With r2SCAN+rVV10 with HSE06 band edges, we obtain for 1L-GeSe contacted by TiTe₂ (remark: this method failed a lab check: a barrier's change between two contacts, against spectra) an electron barrier of 1.603 eV and a hole barrier of 0.268 eV.
With r2SCAN with HSE06 band edges, we obtain for PdSi/SiGe(001) an electron barrier of 0.778 eV and a hole barrier of 0.256 eV.
Calculations on WSi₂/ZnTe(001) with r2SCAN with HSE06 band edges (remark: this method failed a lab check: a barrier's change between two contacts on one III–V crystal; this method failed a lab check: a barrier's change between two nitrides or other such compounds on Si or Ge) yield an electron barrier of 1.25 eV and a hole barrier of 0.71 eV.
Calculations on hexagonal MoTe₂(0001) covered by Mo₂C(101) with r2SCAN+rVV10 with HSE06 band edges (remark: this method failed a lab check: a barrier's change between two metals on one substrate) yield an electron barrier of 0.315 eV and a hole barrier of 0.894 eV.